Calculated properties

## Rb4ThMo4O16 (No. 15), Ba on the Rb site (BaRb), site 8f at 0.23 0.25 0.65
r2SCAN with HSE06 band edges results
remark: further charges may be stable
unpaired electron count at charge +1: 0.00
unpaired electron count at charge 0: 1

## La6OsPt2Cl3 (No. 12)
r2SCAN+rVV10 results
avg. Im ε_inter for λ from 800 to 2500 nm: 17

## LaYZn2Ga2 (No. 156)
r²SCAN results
⟨q_Bader⟩(La): 1.39 e
⟨q_Bader⟩(Y): 1.62 e
⟨q_Bader⟩(Zn): -0.55 e
⟨q_Bader⟩(Ga): -0.95 e

## TiCr3C2N2 (No. 12), on the lattice of HfCr3C2N2
r²SCAN results
near-Fermi-level density of states (DOS, window half-width ≈ 0.2 eV): 0.454 states/eV per atom

## Mg3In3Sn (No. 176)
r²SCAN results
main component Vzz of the EFG tensor at Mg: -0.24 ×10²¹ V/m²
magnesium electric field gradient (EFG) asymmetry parameter: 0.84
Mg NQCC (absolute value): 1.17 MHz
highest Mg NQR frequency: 0.318 MHz
main component Vzz of the EFG tensor at In: -6.97 ×10²¹ V/m²
indium electric field gradient (EFG) asymmetry parameter: 0.15

## Ca3Y3MgSe8 (R-3m)
r2SCAN+rVV10 results
perceptual lightness L*: 47
CIE a*: -1
b* value: -7
metric chroma C*ab: 7

## Ca2HfZrN4 (P2/m), at 300 K
r²SCAN results
50% thermal conductivity accumulation frequency at 100 nm grain size: 153 cm-1
90% thermal conductivity accumulation frequency at 100 nm grain size: 344 cm-1

## CdGa4P4S (R3m), O on P's site, site 3a at 0 0 0.05
r2SCAN with HSE06 band edges results
300 K emission peak width (FWHM) for capture of a VBM hole by the 0 charge state: 0.25 eV